Computed values

compound  symmetry  system  functional  remark  formation energy [eV]
Mn2Ga5  P4/mbm  neutral vacancy on the Ga sublattice (V_Ga), site 2c at 0 0.5 0.5, Ga-rich  r2SCAN meta-GGA  -  0.91
HfSn3S6Se2  Pm  neutral vacancy on the Sn sublattice (V_Sn) (next to 6 S), 24-atom cell, from the pure elements  optB86b-vdW  doubtful: it includes the strain energy of another functional's geometry  3.16
K4H3F  I4/mmm  neutral K vacancy (next to 2 F and 4 H), 32-atom cell, from the pure elements  mBEEF  doubtful: it includes the strain energy of another functional's geometry  3.47
Bi2AsS2  C2/m  neutral vacancy on the Bi sublattice (V_Bi), site 4i at 0.27 0 0.83, Bi-rich  r2SCAN+rVV10  ends as another defect, in which one As atom has moved into the empty site  1.80
Sr3Cr2O8  R-3m  neutral N interstitial, 26-atom cell, from the pure elements  r2SCAN meta-GGA  -  6.90
TaMo4S10  Cm  neutral vacancy on the S sublattice (V_S) (site 5 of 10), 30-atom cell, from the pure elements  HSE06+D3(BJ)  doubtful: it includes the strain energy of another functional's geometry  3.81
Ga3AlP3Sb  Amm2  neutral Sb on the Al site (Sb_Al), 32-atom cell, from the pure elements  r2SCAN meta-GGA  -  3.21
In5AlAs6  P-1  neutral In-on-Al antisite, 48-atom cell, from the pure elements  DFT-LDA  doubtful: it includes the strain energy of another functional's geometry  0.14
Y2IrNi3As4  P-4m2  neutral Ir on the Ni site (Ir_Ni) (4-fold site), 30-atom cell, from the pure elements  HSE06 hybrid DFT  doubtful: it includes the strain energy of another functional's geometry  -0.56
IrPtGe  F-43m  neutral Ge-on-Pt antisite, 24-atom cell, from the pure elements  rev-vdW-DF2  doubtful: it includes the strain energy of another functional's geometry  1.83
Ba2Au3Sn4As  P-4m2  neutral vacancy on the Ba sublattice (V_Ba), 30-atom cell, from the pure elements  HSE06 hybrid DFT  doubtful: it includes the strain energy of another functional's geometry  3.67
Ti2NbTa2C5  R-3m  neutral Ti vacancy, 40-atom cell, from the pure elements  r2SCAN+SOC  -  7.42
LaCuCdAs2  P3m1  neutral vacancy on the La sublattice (V_La), 45-atom cell, from the pure elements  PET-OMat-S+D3(BJ) (machine-learned potential)  -  5.24
IrIn2  Fm-3m  neutral In self-interstitial (In_i), 24-atom cell, Ir-rich  PET-OMat-S (machine-learned potential)  -  1.37
arsenopyrite-type RuSbTe  P2_1/c  neutral vacancy on the Te sublattice (V_Te), Te-rich  r2SCAN+rVV10  -  4.03
TaMo2ReSe8  Pmm2  neutral vacancy on the Mo sublattice (V_Mo) (site 1 of 2), 24-atom cell, from the pure elements  PET-OMat-S (machine-learned potential)  doubtful: it includes the strain energy of another functional's geometry  3.88
Ga2Al2BAs5  Cm  neutral Al vacancy (site 1 of 2), 30-atom cell, from the pure elements  r2SCAN meta-GGA  -  3.94
Heusler ScAu2Al  -  neutral vacancy on the Au sublattice (V_Au), 32-atom cell, from the pure elements  DFT (PBEsol)  -  1.23
Ca2MgZn3  P6_3/mmc  neutral vacancy on the Mg sublattice (V_Mg), 36-atom cell, from the pure elements  r2SCAN+D3(BJ)-ATM  -  1.33
CaMg3(CO3)4  R32  neutral Mg vacancy, Mg-rich  r2SCAN meta-GGA  -  9.85
Ni2AgCuAl6  P3m1  neutral vacancy on the Al sublattice (V_Al) (next to 1 Ag, 6 Al and 4 Ni), 40-atom cell, from the pure elements  r2SCAN meta-GGA  -  2.20
CuIn3Sb2Te2  Cmm2  neutral vacancy on the Te sublattice (V_Te), Te-rich  r2SCAN+rVV10  -  2.70
BN  F-43m  neutral N vacancy, N-rich  r2SCAN meta-GGA  -  8.44
Ca3MoO6  R-3  neutral O vacancy, site 18f at 0.03 0.19 0.4, O-rich  r2SCAN meta-GGA  -  5.18